Zr3IrPdAuZn3 in P-6 / DFT-r2SCAN / magnitude of the Pd quadrupole coupling constant 209 MHz / highest-frequency Pd NQR line 62.6 MHz / EFG tensor eigenvalue Vzz for Zn -2.71 ×10²¹ V/m² / electric field gradient asymmetry η at the zinc nucleus 0.95 / magnitude of the Zn quadrupole coupling constant 8.01 MHz / highest-frequency Zn NQR line 2.14 MHz
orthorhombic CuMoTeO₆ in P2₁2₁2 / r2SCAN+U+rVV10 / magnitude of the Mo quadrupole coupling constant 5.27 MHz / highest-frequency Mo NQR line 1.49 MHz / EFG tensor eigenvalue Vzz for Te -50.5 ×10²¹ V/m² / electric field gradient asymmetry η at the tellurium nucleus 0.74
BaMgMo2O8 in P-3m1 / DFT-r2SCAN / magnitude of the Mg quadrupole coupling constant 2.21 MHz / highest-frequency Mg NQR line 0.662 MHz / EFG tensor eigenvalue Vzz for Mo 6.27 ×10²¹ V/m² / electric field gradient asymmetry η at the molybdenum nucleus 0.00 / magnitude of the Mo quadrupole coupling constant 3.33 MHz / highest-frequency Mo NQR line 1.00 MHz
double perovskite Ba₂CoWO₆ / r2SCAN+U / magnitude of the O quadrupole coupling constant 1.95 MHz / highest-frequency O NQR line 0.584 MHz
Cs2PtBr4Cl2 in I4/mmm / r2SCAN+rVV10 / magnitude of the Br quadrupole coupling constant 427 MHz / highest-frequency Br NQR line 214 MHz / EFG tensor eigenvalue Vzz for Cl 26.8 ×10²¹ V/m² / electric field gradient asymmetry η at the chlorine nucleus 0.00 / magnitude of the Cl quadrupole coupling constant 53.0 MHz / highest-frequency Cl NQR line 26.5 MHz
tetragonal magnesium nickel rhodium nitride MgNi₂RhN in P4/mmm / DFT-r2SCAN / magnitude of the Ni quadrupole coupling constant 18.8 MHz / highest-frequency Ni NQR line 9.95 MHz / EFG tensor eigenvalue Vzz for Rh 2.16 ×10²¹ V/m² / electric field gradient asymmetry η at the rhodium nucleus 0.00 / EFG tensor eigenvalue Vzz for N 0.74 ×10²¹ V/m² / electric field gradient asymmetry η at the nitrogen nucleus 0.00
orthorhombic strontium platinum germanide SrPt₂Ge in Pnma / DFT-r2SCAN / magnitude of the Ge quadrupole coupling constant 31.0 MHz / highest-frequency Ge NQR line 5.17 MHz
orthorhombic Ba-Sr-Au compound BaSrAu₄ in Immm / DFT-r2SCAN / magnitude of the Sr quadrupole coupling constant 8.19 MHz / highest-frequency Sr NQR line 1.31 MHz
rhombohedral cesium sodium uranium sulfide Cs₃NaU₃S₈ in R3̄m / r2SCAN+rVV10 / magnitude of the Na quadrupole coupling constant 1.08 MHz / highest-frequency Na NQR line 0.539 MHz